Simulation summary

Q: What does PBEsol+DMFT give for FeHf2Ga2 (P4/mbm)?
A: The electronic heat capacity coefficient γ is 27.960 mJ/(mol K²).

Q: What does DFT (r2SCAN) give for ErLiSe$_2$ (No. 166)?
A: The vibrational entropy (50 K) is 17.2 J/(mol K), the vibrational entropy (100 K) is 54.4 J/(mol K), the vibrational entropy (200 K) is 111.6 J/(mol K), the vibrational entropy (298 K) is 148.8 J/(mol K), the vibrational entropy (600 K) is 217.2 J/(mol K) and the vibrational entropy (1000 K) is 267.6 J/(mol K).

Task: estimate the DFT (r2SCAN) result for Zr4Sn2CN (P-3m1).
Answer: energy above hull 28 meV/atom, cohesive energy 6.26 eV/atom, states at Fermi level 0.35 per eV per atom, unenhanced Sommerfeld coefficient 6.56 mJ/(mol K²), density 7.38 g/cm³ and formation energy with spin-orbit coupling -1.049 eV/atom

Q: What does r2SCAN+rVV10 give for In$_2$Se$_2$S (No. 12)?
A: The isochoric heat capacity (50 K) is 47.0 J/(mol K), the isochoric heat capacity (100 K) is 86.0 J/(mol K), the isochoric heat capacity (200 K) is 111.5 J/(mol K), the isochoric heat capacity (298 K) is 118.5 J/(mol K), the isochoric heat capacity (600 K) is 123.0 J/(mol K) and the isochoric heat capacity (1000 K) is 124.0 J/(mol K).

Task: estimate the DFT (r2SCAN) result for Y2Si3O3N4 (P-421m).
Answer: vibrational entropy (50 K) 8 J/(mol K), vibrational entropy (100 K) 38 J/(mol K), vibrational entropy (200 K) 110 J/(mol K), vibrational entropy (298 K) 178 J/(mol K), vibrational entropy (600 K) 337 J/(mol K) and vibrational entropy (1000 K) 476 J/(mol K)

Q: What does r2SCAN+rVV10 give for Y2Bi2O (C2/m)?
A: The energy above hull is 94 meV/atom, the cohesive energy is 5.18 eV/atom, the states at Fermi level is 0.22 per eV per atom, the unenhanced Sommerfeld coefficient is 2.55 mJ/(mol K²), the density is 7.97 g/cm³ and the formation energy with spin-orbit coupling is -1.849 eV/atom.

Task: estimate the DFT (r2SCAN) result for AuPd$_8$Si$_2$ (No. 1).
Answer: energy above hull 70 meV/atom, cohesive energy 4.54 eV/atom, states at Fermi level 0.40 per eV per atom, unenhanced Sommerfeld coefficient 10.3 mJ/(mol K²), density 11.04 g/cm³ and formation energy with spin-orbit coupling -0.393 eV/atom

Q: What does PET-OMAD-S (machine-learned potential) give for Ba$_3$Se$_2$Te (No. 164)?
A: The entropy at 298.15 K is 288.06 J/(mol K).

Task: estimate the PBEsol+DMFT result for Hf2NbS3Te3 (P3m1).
Answer: electronic heat capacity coefficient γ 15.156 mJ/(mol K²)

Q: What does DFT (r2SCAN) give for Sc2VIr5B2 (P4/mbm)?
A: The energy above hull is 19 meV/atom, the cohesive energy is 6.93 eV/atom, the states at Fermi level is 0.24 per eV per atom, the unenhanced Sommerfeld coefficient is 5.6 mJ/(mol K²), the density is 13.87 g/cm³ and the formation energy with spin-orbit coupling is -0.838 eV/atom.

Task: estimate the DFT (r2SCAN) result for Ag5SF2 (Cm).
Answer: energy above hull 62 meV/atom, cohesive energy 2.99 eV/atom, states at Fermi level 0.14 per eV per atom, unenhanced Sommerfeld coefficient 2.72 mJ/(mol K²) and density 7.71 g/cm³

Q: What does DFT (r2SCAN) give for AgSrBa (No. 61)?
A: The energy above hull is 30 meV/atom, the cohesive energy is 2.40 eV/atom, the states at Fermi level is 0.84 per eV per atom, the unenhanced Sommerfeld coefficient is 5.94 mJ/(mol K²) and the density is 4.30 g/cm³.

Q: What does PBEsol+DMFT give for Ru4Cu (I4/m) (+3.6% shear strain between [100] and [001])?
A: The electronic heat capacity coefficient γ is 18.295 mJ/(mol K²).

Q: What does DFT (r2SCAN) give for CrP$_2$ (No. 12)?
A: The energy above hull is 79 meV/atom, the cohesive energy is 3.77 eV/atom, the states at Fermi level is 0.20 per eV per atom, the unenhanced Sommerfeld coefficient is 1.41 mJ/(mol K²) and the density is 5.04 g/cm³.

Q: What does a learned potential, quasi-harmonic to first order, at constant pressure, without any electrons' part, on a structure that the potential relaxed and DFT didn't give for Al$_2$PdO$_4$ (No. 122)?
A: The heat capacity at constant pressure at 300 K by a learned potential is 116.2 J/(mol K).

Task: estimate the PBEsol+DMFT result for Mn8C (Fm-3m).
Answer: electronic heat capacity coefficient γ 44.802 mJ/(mol K²)